{"compound": "NbV2RuN4", "space_group": "P3m1", "method": "HSE06", "density of states within about 0.2 eV of the Fermi energy [states/eV per atom]": 0.442}
{"compound": "Hf3ZrC", "space_group": "Pm-3m", "method": "r2SCAN", "density of states within about 0.2 eV of the Fermi energy [states/eV per atom]": 1.359, "Drude ħω_p (rms average over x, y and z) [eV]": 3.894, "bulk resistivity × MFP, directional mean [10⁻¹⁶ Ω m²]": 10.38}
{"compound": "Ti6CSb2(111) slab", "space_group": "Fm-3m", "system": "14.3 Å thick film", "method": "LDA", "density of states within about 0.2 eV of the Fermi energy [states/eV per atom]": 1.119}
{"compound": "B27-TiB", "system": "+4.5% [100] uniaxial strain, lateral dimensions fixed", "method": "PBEsol", "density of states within about 0.2 eV of the Fermi energy [states/eV per atom]": 0.513, "strain energy per atom [meV atom⁻¹]": 26.66, "uniaxial stress (tension positive) [GPa]": 17.57}
{"compound": "TiTaRu4Al2", "space_group": "P4/mmm", "method": "LAK", "density of states within about 0.2 eV of the Fermi energy [states/eV per atom]": 0.596}
{"compound": "WC-type ZrTe", "system": "ε_[11-20] = -2.4%, uniaxial", "method": "r2SCAN-L", "density of states within about 0.2 eV of the Fermi energy [states/eV per atom]": 0.152, "mean Fermi speed [10⁵ m/s]": 2.730, "strain energy per atom [meV atom⁻¹]": 4.404, "uniaxial stress (tension positive) [GPa]": -2.465}
{"compound": "ordered Ga2S1.5SeTe0.5", "space_group": "Cm", "method": "HSE06+D3(BJ)", "density of states within about 0.2 eV of the Fermi energy [states/eV per atom]": 0.107}
{"compound": "fluorite-type PbO2", "method": "r2SCAN", "density of states within about 0.2 eV of the Fermi energy [states/eV per atom]": 0.244, "mean Fermi speed [10⁵ m/s]": 2.128, "ΔE relative to Pnnm [meV atom⁻¹]": 119.9}
{"compound": "Zr2Al", "space_group": "P-62m", "method": "HSE06", "density of states within about 0.2 eV of the Fermi energy [states/eV per atom]": 0.461}
{"compound": "LuNi4Au", "space_group": "F-43m", "method": "r2SCAN+rVV10", "density of states within about 0.2 eV of the Fermi energy [states/eV per atom]": 0.908}
{"compound": "BaCuSO", "space_group": "Pmmm", "system": "+1.5% uniaxial strain along [001], other dimensions held", "method": "LDA", "density of states within about 0.2 eV of the Fermi energy [states/eV per atom]": 0.442, "mean Fermi speed [10⁵ m/s]": 4.146}
{"compound": "PdZnO2", "space_group": "R-3m", "system": "+1.8% shear strain between [1-100] and [0001]", "method": "r2SCAN", "density of states within about 0.2 eV of the Fermi energy [states/eV per atom]": 0.662, "mean Fermi speed [10⁵ m/s]": 3.806, "strain energy per atom [meV atom⁻¹]": 0.509, "shear stress σ_s [GPa]": 0.796}
{"compound": "WPd4Au(110) slab", "space_group": "Pmmm", "system": "9.1 Å thick film", "method": "PBEsol", "density of states within about 0.2 eV of the Fermi energy [states/eV per atom]": 0.615}
{"compound": "InAu2Sb", "space_group": "Pm", "method": "r2SCAN", "density of states within about 0.2 eV of the Fermi energy [states/eV per atom]": 0.384, "mean Fermi speed [10⁵ m/s]": 9.411}
{"compound": "CsCl-type PdIn", "system": "(111)-plane biaxial strain: -1%", "method": "r2SCAN", "density of states within about 0.2 eV of the Fermi energy [states/eV per atom]": 0.306, "mean Fermi speed [10⁵ m/s]": 11.29, "strain energy per atom [meV atom⁻¹]": 1.997, "average in-plane stress (tensile positive) [GPa]": -2.196}
{"compound": "ZrV5Ga2N2", "space_group": "Amm2", "method": "r2SCAN", "density of states within about 0.2 eV of the Fermi energy [states/eV per atom]": 0.754}
{"compound": "RhPd", "space_group": "P4/mmm", "system": "at the lattice parameters of RhNi", "method": "vdW-DF2", "density of states within about 0.2 eV of the Fermi energy [states/eV per atom]": 1.473, "mean Fermi speed [10⁵ m/s]": 3.923}
{"compound": "Heusler HfPd2Sn", "space_group": "Fm-3m", "method": "OFR2", "density of states within about 0.2 eV of the Fermi energy [states/eV per atom]": 0.403, "mean Fermi speed [10⁵ m/s]": 5.334}
{"compound": "TbFe2B2", "space_group": "I4/mmm", "method": "PBEsol+SOC", "density of states within about 0.2 eV of the Fermi energy [states/eV per atom]": 1.737, "largest single-site spin moment (m_max) [μ_B]": 5.782, "max. abs. orbital moment on a single atom [μ_B]": 1.321}
{"compound": "MgLa3O", "space_group": "Pm-3m", "system": "ε_[001] = +1%, uniaxial", "method": "OFR2", "density of states within about 0.2 eV of the Fermi energy [states/eV per atom]": 0.789}
{"compound": "GaSe", "space_group": "P63/mmc", "method": "PBEsol", "density of states within about 0.2 eV of the Fermi energy [states/eV per atom]": 0.391, "mean Fermi speed [10⁵ m/s]": 6.764, "ΔE relative to I4/mmm [meV atom⁻¹]": 85.35}
{"compound": "Eu2PBr(11-20) slab", "space_group": "R-3m", "system": "6.3 Å thick film", "method": "PBEsol", "density of states within about 0.2 eV of the Fermi energy [states/eV per atom]": 1.958, "spin polarisation of the electronic states near the Fermi level [%]": 99.98, "largest single-site spin moment (m_max) [μ_B]": 6.851}
{"compound": "TiZrTaSe6", "space_group": "P3m1", "method": "HSE12", "density of states within about 0.2 eV of the Fermi energy [states/eV per atom]": 0.265}
{"compound": "Ni3AgSn2Sb", "space_group": "Cm", "system": "under an applied pressure of 4 GPa", "method": "PBEsol", "density of states within about 0.2 eV of the Fermi energy [states/eV per atom]": 0.442}
{"compound": "VMo2", "space_group": "Cmcm", "method": "HSE06", "density of states within about 0.2 eV of the Fermi energy [states/eV per atom]": 0.425}
{"compound": "MoSi2-type HfPd2", "method": "r2SCAN+D3(BJ)-ATM", "density of states within about 0.2 eV of the Fermi energy [states/eV per atom]": 0.570, "mean Fermi speed [10⁵ m/s]": 4.329}
{"compound": "TiRh4Al3", "space_group": "P4/mmm", "method": "r2SCAN", "density of states within about 0.2 eV of the Fermi energy [states/eV per atom]": 0.490}
{"compound": "IrPtNi2Si5", "space_group": "Imm2", "method": "LDA", "density of states within about 0.2 eV of the Fermi energy [states/eV per atom]": 0.364}
{"compound": "TiMnPt2", "space_group": "I4/mmm", "method": "HSE06", "density of states within about 0.2 eV of the Fermi energy [states/eV per atom]": 0.289, "spin polarisation of the electronic states near the Fermi level [%]": -3.62, "largest single-site spin moment (m_max) [μ_B]": 4.358}
{"compound": "LaNiBi2", "space_group": "P4/nmm", "method": "PBEsol", "density of states within about 0.2 eV of the Fermi energy [states/eV per atom]": 0.688}
{"compound": "HgSe2", "space_group": "Fm-3m", "system": "at the lattice parameters of ZnSe2", "method": "LDA", "density of states within about 0.2 eV of the Fermi energy [states/eV per atom]": 0.668, "mean Fermi speed [10⁵ m/s]": 7.256}
{"compound": "YPb2", "space_group": "Cmcm", "system": "(100)-plane biaxial strain: +1.5%", "method": "WC", "remark": "doubtful", "density of states within about 0.2 eV of the Fermi energy [states/eV per atom]": 0.480}